Simulation summary

[r²SCAN] UCr6P4 (Pmmn, no. 59): atomic volume = 14.1 Å³/atom
[r²SCAN+U] TlCr3O8 (P-3, no. 147): total spin magnetic moment with spin-orbit coupling = 3.00 μB per formula unit
[HSE06] AgInSnSe4 (I-4, no. 82): computed Eg^dir = 1.56 eV, computed Eg^SOC = 1.44 eV; vs experimental value: AgInSnSe4 (tetragonal): band gap 0.94 eV
[r²SCAN+rVV10] monoclinic LaNbO4 (010)/cubic SiGe (110) junction: ideal work of separation (W_sep) = 0.805 J/m², shortest interfacial contact distance = 1.74 Å, interfacial dipole energy = -1.65 eV
[r²SCAN+rVV10] Cs4USe5 (I4, no. 79): average phonon frequency of the Cs atoms = 58 1/cm, average phonon frequency of the U atoms = 117 1/cm, average phonon frequency of the Se atoms = 114 1/cm
[r²SCAN+rVV10] Pb2HgO2I2 (C2/m, no. 12), T = 300 K: intragranular κ_lat along the a axis (grain size 100 nm) = 1.5 W/(m·K), b-axis κph within one 100 nm crystallite = 1.4 W/(m·K), intragranular κ_lat along the c axis (grain size 100 nm) = 0.84 W/(m·K)
[PBEsol] Cd2Mg2STe3 (P3m1, no. 156): hole conductivity effective mass (directional harmonic mean) = 0.295 m0, Hill-averaged shear modulus GH = 13.08 GPa, Young's modulus (Voigt–Reuss–Hill average) = 35.48 GPa, elastic stiffness constant C11 = 60.04 GPa, elastic stiffness constant C12 = 33.69 GPa
[r²SCAN+rVV10 with HSE06 band edges] tetragonal MgF2 (100)/rhombohedral BaGeF6 (11-20) heterojunction: valence-band offset (MgF2 minus BaGeF6) = 0.25 eV, conduction-band offset (MgF2 minus BaGeF6) = 1.33 eV